First-principles data

Calculations on Ce₃La₄N₈Nd (R3̄m, #166) with r²SCAN yield a net moment without the 4f moments of Nd of 0.00 μB per formula unit.